compound & space group & functional & result \\
\hline
AuS₆Y₃ & No. 2 & HSE06 hybrid DFT & calculated lowest direct bandgap 1.62 eV; calculated SOC-corrected band gap 1.49 eV; calculated smallest direct gap including spin–orbit coupling (SOC) 1.66 eV \\
MgO₇P₂Sn & No. 2 & HSE06 hybrid DFT & calculated lowest direct bandgap 4.53 eV; calculated SOC-corrected band gap 4.44 eV; calculated smallest direct gap including spin–orbit coupling (SOC) 4.50 eV \\
ZnCN₃H₆I₃ & No. 1 & HSE06 hybrid DFT & calculated lowest direct bandgap 3.70 eV; calculated SOC-corrected band gap 3.52 eV; calculated smallest direct gap including spin–orbit coupling (SOC) 3.52 eV \\
C₃N₆Sc₂ & No. 167 & HSE06 hybrid DFT & calculated lowest direct bandgap 4.71 eV \\
ZnSb2O4 & P42/mbc & r2SCAN meta-GGA & calculated lowest direct bandgap 3.04 eV \\
CrVMoO7 & P-1 & HSE06 hybrid DFT & calculated lowest direct bandgap 3.80 eV \\
Ge₂N₆Sr₅ & No. 15 & HSE06 hybrid DFT & calculated lowest direct bandgap 2.63 eV; calculated SOC-corrected band gap 2.51 eV \\
Ga₂Se₂Te & No. 109 & r2SCANh & calculated lowest direct bandgap 2.76 eV; calculated SOC-corrected band gap 2.51 eV; crystallographic density Dx 4.87 g/cc; energy above the convex hull of competing phases -19 meV/atom \\